Hg$_5$S$_2$Se$_3$ (space group No. 160) (lattice fixed to that of Cd$_5$S$_2$Se$_3$) was studied in DFT-r2SCAN (remark: without LO-TO splitting), where its highest-frequency Γ mode without LO–TO splitting equals 276 cm-1.